Simulation summary

| Crystal | Symmetry | Theory | Result |
|---|---|---|---|
| tetragonal Hg2GeS4 | I-42m | r²SCAN+rVV10 | conventional cell volume (Z = 2) 346.1 Å³ |
| trigonal Ge3Se2S | P3m1 | r²SCAN+rVV10 | conventional cell volume (Z = 1) 132.7 Å³; volume per atom 22.11 Å³ |
| orthorhombic La4Cu3Ge | Pmm2 | r²SCAN | conventional cell volume 205.5 Å³; number of formula units Z 1; volume per atom 25.69 Å³ |
| Pb3Mg2Se5 | R-3m | MACE-MPA-0 (machine-learned potential) | conventional cell volume (hexagonal axes) 788.9 Å³; number of atoms in the cell 30; volume per atom 26.30 Å³ |